Within r²SCAN, Sc2MnGa8 [P4/mmm] is found to have a unit-cell volume of 184.0 Å³ and a number of atoms in the cell of 11. Within SevenNet-0 (machine-learned potential), rocksalt hafnium nitride [Fm-3m] is found to have a volume of the unit cell (8 atoms) of 93.41 Å³. Within GGA-PBE, EuRh2Si2 [I4/mmm] is found to have a unit cell volume of 172.3 Å³ and a number of atoms in the cell of 10. Within GFN1-xTB (tight binding), In5Al2P7 [R3m] is found to have a volume of the conventional unit cell (hexagonal axes) of 1046 Å³ and a number of formula units Z of 3. Within GGA-PBEsol, NaCd2InS4 [I-42m] is found to have a cell volume (Z = 2) of 408.1 Å³ and a volume per atom of 25.50 Å³. cadmium germanium nitride [R3m] was studied in SevenNet-l3i5 (machine-learned potential), where its cell volume (hexagonal axes, 12 atoms) equals 167.8 Å³. Within r²SCAN+rVV10, Rb2TlPo6 [Immm] is found to have a cell volume V (Z = 2) of 766.4 Å³. Cu2PtAl3 [Cmmm] was studied in r²SCAN+SOC, where its volume of the conventional unit cell (12 atoms) equals 162.7 Å³ and its volume per atom equals 13.56 Å³.